Simulation summary

PBE run on manganese gallium germanide (Mn₂Ga₂Ge) in P4̄c2, No. 116 finished: unit cell volume (20 atoms) = 302.4 Å³
PBE run on zirconium oxide sulfide (ZrOS) in Pnma, No. 62 finished: unit cell volume (Z = 4) = 179.0 Å³
r²SCAN run on intermetallic SrBi₃ in C2/m, No. 12 finished: unit cell volume (16 atoms) = 594.2 Å³, volume per atom = 37.14 Å³
r²SCAN run on NbMn in Pm-3m finished: unit cell volume (Z = 1) = 28.40 Å³, volume per atom = 14.20 Å³
r²SCAN run on intermetallic Y₂FeNi in I4₁md, No. 109 finished: unit cell volume = 340.5 Å³, number of formula units Z = 4
r²SCAN run on LiYMo2O8 in P-1 finished: unit cell volume (Z = 2) = 311.0 Å³, volume per atom = 12.96 Å³
vdW-DF-C09 run on GeSiO4 in Cmmm finished: unit cell volume = 105.7 Å³, number of formula units Z = 2
r²SCAN run on silver titanium telluride (Ag₂TiTe₃) in Cmc2₁, No. 36 finished: unit cell volume = 756.4 Å³, number of formula units Z = 4, volume per atom = 31.52 Å³
r²SCAN run on high-temperature cubic potassium chlorate(VII) finished: unit cell volume (Z = 4) = 415.0 Å³
r²SCAN run on titanium niobium aluminum carbide (TiNb₂AlC₃) in R3m, No. 160 finished: unit cell volume (hexagonal axes, Z = 3) = 249.8 Å³
WC run on magnesium ditelluride (MgTe₂) in R3̄m, No. 166 finished: unit cell volume (hexagonal axes, Z = 3) = 290.4 Å³, volume per atom = 32.26 Å³
HISS run on intermetallic TiCu₂Pd in P4/mmm, No. 123 finished: unit cell volume = 57.72 Å³, number of formula units Z = 1
PBEsol run on double perovskite Sr₂MgReO₆ finished: unit cell volume (Z = 2) = 244.1 Å³
r2SCANh run on copper manganese vanadium oxide (CuMnVO₄) in Cmcm, No. 63 finished: unit cell volume = 320.6 Å³, number of formula units Z = 4
PBEsol run on Pt2Cu3Al2 in R3m finished: unit cell volume (hexagonal axes, Z = 3) = 283.6 Å³
r2SCAN+rVV10 run on RbLi₂Bi₂SbTe₃Se₃ in C2/m, No. 12 finished: unit cell volume (48 atoms) = 1522 Å³
MACE-MPA-0 (machine-learned potential) run on intermetallic MgCu₃In₂ in P3̄m1, No. 164 finished: unit cell volume (Z = 1) = 99.90 Å³, volume per atom = 16.65 Å³
PBE run on tantalum niobium carbide (TaNbC₂) in P4/mmm, No. 123 finished: unit cell volume = 44.86 Å³, number of formula units Z = 1
r2SCAN+rVV10 run on rubidium potassium indium chloride (RbK₂InCl₄) in P2/m, No. 10 finished: unit cell volume = 254.3 Å³, number of formula units Z = 1
r²SCAN run on intermetallic Y₄Mg₃Ni₂ in P2/m, No. 10 finished: unit cell volume = 216.5 Å³, number of atoms in the cell = 9
PET-OMat-S (machine-learned potential) run on cobalt monoselenide (CoSe) in P6₃/mmc, No. 194 finished: unit cell volume (4 atoms) = 58.98 Å³
r²SCAN run on cesium fluoride (CsF₅) in I4/mmm, No. 139 finished: unit cell volume (Z = 2) = 206.5 Å³
r²SCAN run on lanthanum cerate (La₂Ce₂O₇) in Fd3̄m, No. 227 finished: unit cell volume = 1400 Å³, number of formula units Z = 8, volume per atom = 15.91 Å³
HSE06 run on Sr4PdAu3Zn4 in Pm finished: unit cell volume = 287.2 Å³, number of atoms in the cell = 12